SrYPd₆B in F4̄3m, cubic; DFT (r2SCAN); unit-cell volume (36 atoms): 594.4 Å³; volume per atom: 16.51 Å³
Ti₅AlSb₂ in I4/mcm, tetragonal; DFT (r2SCAN); unit-cell volume (Z = 4): 569.6 Å³; volume per atom: 17.80 Å³
ZrWS₄ in P6̄m2, hexagonal; r²SCAN+D3(BJ); unit-cell volume: 118.9 Å³; number of formula units Z: 1
MgCu₂Cd in Fm3̄m, cubic; MS2; unit-cell volume: 241.0 Å³; number of formula units Z: 4; volume per atom: 15.06 Å³
Au2GeMoO6 in P-1; DFT (r2SCAN); unit-cell volume: 582.8 Å³; number of formula units Z: 4; volume per atom: 14.57 Å³
Rb₂ZnCl₂Br₂ in I4/mmm, tetragonal; DFT (LDA); unit-cell volume: 389.2 Å³; number of atoms in the cell: 14
BiGaIrO6 in P312; DFT (r2SCAN); unit-cell volume: 112.3 Å³; number of formula units Z: 1
SrCu₂NiF₈ in P2/m, monoclinic; DFT-PBEsol (remark: not the ground state); unit-cell volume: 152.3 Å³; number of formula units Z: 1
Mg₇In₅ in C2/m, monoclinic; DFT (r2SCAN); unit-cell volume: 553.9 Å³; number of atoms in the cell: 24; volume per atom: 23.08 Å³
SrCuPb in P6₃/mmc, hexagonal; vdW-DF-C09; unit-cell volume (Z = 2): 155.4 Å³; volume per atom: 25.90 Å³
Ge₂Si in Imma, orthorhombic; MACE-MPA-0 (machine-learned potential); unit-cell volume (12 atoms): 267.2 Å³
InAl4BiSb4 in Cm; r²SCAN-L; unit-cell volume (20 atoms): 619.6 Å³; volume per atom: 30.98 Å³
HfVWC₂ in R3m, rhombohedral; SCAN; unit-cell volume (hexagonal axes, Z = 3): 177.4 Å³; volume per atom: 11.83 Å³
CrMnNi₂ in I4/mmm, tetragonal; DFT (r2SCAN); unit-cell volume: 93.84 Å³; number of atoms in the cell: 8
WAu₇ in Fm3̄m, cubic; PET-OMat-S (machine-learned potential); unit-cell volume (32 atoms): 567.4 Å³; volume per atom: 17.73 Å³
Ba₆RhAu in P3̄1c, trigonal; DFT (r2SCAN); unit-cell volume (Z = 2): 809.6 Å³; volume per atom: 50.60 Å³